r2SCAN+rVV10 predicts that chalcopyrite AgGaSe2 (at 300 kelvin) has a κ_ph ∥ a of 0.70 W m⁻¹ K⁻¹, a lattice thermal conductivity along the b axis of 0.70 W m⁻¹ K⁻¹ and a κ_lat (c axis) of 0.63 W m⁻¹ K⁻¹. In the lab, it shows a thermal conductivity of 1.1 W/(m K) (single crystal, in the basal plane) and a thermal conductivity of 1 W/(m K) (single crystal, along c).
r2SCAN+U predicts that InVO(PO4) (P-1) (at 600 K) has a κ_ph ∥ a of 2.8 W m⁻¹ K⁻¹, a lattice thermal conductivity along the b axis of 3.4 W m⁻¹ K⁻¹ and a κ_lat (c axis) of 2.5 W m⁻¹ K⁻¹.
r2SCAN+rVV10 predicts that Ba3LaInS6 (R-3c, No. 167) (at 600 kelvin) has a κ_ph ∥ a of 0.91 W m⁻¹ K⁻¹, a lattice thermal conductivity along the b axis of 0.91 W m⁻¹ K⁻¹ and a κ_lat (c axis) of 1.3 W m⁻¹ K⁻¹.
r2SCAN+U predicts that BaNi2V2O8 (R-3, No. 148) (at 300 kelvin) has a lattice thermal conductivity of 3.6 W m⁻¹ K⁻¹, a lattice thermal conductivity without isotope scattering of 3.6 W m⁻¹ K⁻¹, a lattice thermal conductivity at a grain size of 100 nm of 2.8 W m⁻¹ K⁻¹, a lattice heat diffusivity of 1.5 mm²/s, a constant-volume volumetric heat capacity ρc_v of 2.46 MJ/(m³ K) and a heat-capacity-weighted relative anharmonic linewidth (% of phonon frequency) of 2.4.
DFT (r2SCAN) gives AgSnF6 (P-1, No. 2) (at 300 kelvin) a κ_ph ∥ a of 2.9 W m⁻¹ K⁻¹, a lattice thermal conductivity along the b axis of 2.1 W m⁻¹ K⁻¹ and a κ_lat (c axis) of 3.4 W m⁻¹ K⁻¹.
r2SCAN+rVV10 gives Na3ScBr6 (P-31c, No. 163) (at 300 kelvin) a lattice thermal conductivity of 0.55 W m⁻¹ K⁻¹, a lattice thermal conductivity without isotope scattering of 0.55 W m⁻¹ K⁻¹, a lattice thermal conductivity at a grain size of 100 nm of 0.47 W m⁻¹ K⁻¹, a lattice heat diffusivity of 0.40 mm²/s, a constant-volume volumetric heat capacity ρc_v of 1.38 MJ/(m³ K) and a heat-capacity-weighted relative anharmonic linewidth (% of phonon frequency) of 6.4.
r2SCAN+U gives pyroxene NaGe2VO6 (at 600 kelvin) a lattice thermal conductivity of 2.7 W m⁻¹ K⁻¹, a lattice thermal conductivity without isotope scattering of 2.7 W m⁻¹ K⁻¹, a lattice thermal conductivity at a grain size of 100 nm of 2.4 W m⁻¹ K⁻¹, a lattice heat diffusivity of 0.83 mm²/s, a constant-volume volumetric heat capacity ρc_v of 3.26 MJ/(m³ K) and a heat-capacity-weighted relative anharmonic linewidth (% of phonon frequency) of 4.9.
r2SCAN+rVV10 predicts that MgIn2Te4 (I-4, No. 82) (at 300 kelvin) has a lattice thermal conductivity of 2.8 W m⁻¹ K⁻¹, a lattice thermal conductivity without isotope scattering of 2.8 W m⁻¹ K⁻¹, a lattice thermal conductivity at a grain size of 100 nm of 1.7 W m⁻¹ K⁻¹, a lattice heat diffusivity of 2.5 mm²/s, a constant-volume volumetric heat capacity ρc_v of 1.13 MJ/(m³ K) and a heat-capacity-weighted relative anharmonic linewidth (% of phonon frequency) of 1.1.
DFT (r2SCAN) gives Ag2GaAlO4 (P-3m1, No. 164) (at 600 kelvin) a κ_ph ∥ a of 12 W m⁻¹ K⁻¹, a lattice thermal conductivity along the b axis of 12 W m⁻¹ K⁻¹ and a κ_lat (c axis) of 11 W m⁻¹ K⁻¹.
r2SCAN+U predicts that SrCo6O11 (P6_3/mmc, No. 194) (at 300 kelvin) has a lattice thermal conductivity of 13 W m⁻¹ K⁻¹, a lattice thermal conductivity without isotope scattering of 13 W m⁻¹ K⁻¹, a lattice thermal conductivity at a grain size of 100 nm of 7.8 W m⁻¹ K⁻¹, a lattice heat diffusivity of 4.2 mm²/s, a constant-volume volumetric heat capacity ρc_v of 3.04 MJ/(m³ K) and a heat-capacity-weighted relative anharmonic linewidth (% of phonon frequency) of 0.94.
DFT (r2SCAN) gives wurtzite-stannite Cu2MgSiSe4 (at 300 kelvin) a lattice thermal conductivity of 3.5 W m⁻¹ K⁻¹, a lattice thermal conductivity without isotope scattering of 3.5 W m⁻¹ K⁻¹, a lattice thermal conductivity at a grain size of 100 nm of 1.7 W m⁻¹ K⁻¹, a lattice heat diffusivity of 2.0 mm²/s, a constant-volume volumetric heat capacity ρc_v of 1.74 MJ/(m³ K) and a heat-capacity-weighted relative anharmonic linewidth (% of phonon frequency) of 2.3.
r2SCAN+U gives Ba3CrNb2O9 (P-3m1) (at 300 K) (remark: metallic, and in good metals electrons carry most of the heat; the lattice part leaves out scattering by electrons, so may be too high) a κ_ph ∥ a of 9.5 W m⁻¹ K⁻¹, a lattice thermal conductivity along the b axis of 9.5 W m⁻¹ K⁻¹ and a κ_lat (c axis) of 9.6 W m⁻¹ K⁻¹.